Computed values

At the vdW-DF3-opt2 level, tetragonal Ga4N2PAs in P-42m, No. 111 shows a volume of the conventional unit cell (Z = 1) of 129.7 Å³ and a volume per atom of 16.21 Å³.
At the MACE-MPA-0 (machine-learned potential) level, hexagonal Rb2AgAuTe2 in P-6m2, No. 187 shows a volume of the unit cell of 214.6 Å³ and a number of atoms in the cell of 6.
At the r²SCAN+U level, tetragonal CoF3 in I4_1/a, No. 88 shows a unit-cell volume of 531.5 Å³ and a number of atoms in the cell of 32.
At the r²SCAN+D4 level, orthorhombic GeNCl in Pca2_1, No. 29 shows a cell volume (Z = 4) of 236.4 Å³.
According to HISS, orthorhombic TaRh2B4 in Immm, No. 71 has a unit cell volume (Z = 2) of 129.5 Å³ and a volume per atom of 9.250 Å³.
According to r²SCAN, hexagonal Ba4Cd3O4S3 in P6_3mc, No. 186 has a unit cell volume (28 atoms) of 661.4 Å³ and a volume per atom of 23.62 Å³.
At the GGA-PBEsol level, monoclinic Nb4Co3Ir5 in P2/m, No. 10 shows a cell volume of 173.1 Å³ and a number of atoms in the cell of 12.
According to r²SCAN, orthorhombic VRu2Ir in Imm2, No. 44 has a unit-cell volume (Z = 2) of 108.4 Å³ and a volume per atom of 13.55 Å³.